Simulation summary

According to DFT (r2SCAN), Co2Al9 (P21/c) has a lattice vibrational entropy at 50 K of 9 J/(mol K), a lattice vibrational entropy at 100 K of 54 J/(mol K), a lattice vibrational entropy at 200 K of 165 J/(mol K), a lattice vibrational entropy at 298 K of 255 J/(mol K), a lattice vibrational entropy at 600 K of 433 J/(mol K) and a lattice vibrational entropy at 1000 K of 571 J/(mol K).